Hf4AsGaN2 (No. 187) (on the lattice of Hf4AuGaN2) was studied in HSE06, where its density of electronic states g(E) within roughly 0.2 eV on either side of the Fermi level equals 0.315 states/eV per atom.
Within r2SCAN, AgZnAsO4 (No. 82) is found to have an average volume per atom of 14.6 A^3/atom.
Tl2PbBeCl6 (No. 146) was studied in r2SCAN+rVV10, where its theoretical min. direct gap equals 4.13 eV and its theoretical band gap including spin-orbit coupling equals 3.85 eV.
the InAs1−xSbx (x = 0.8125)/InSb interface, pseudomorphic on InSb(001) was studied in HSE06 + spin-orbit coupling (remark: a layer has next to no gap), where its conduction band offset (InSb relative to InAs0.1875Sb0.8125) equals 0.224 eV, its valence band offset (InAs0.1875Sb0.8125 relative to InSb) equals -0.017 eV, its theoretical Eg(InAs0.1875Sb0.8125) equals -0.130 eV and its theoretical Eg(InSb) equals 0.077 eV.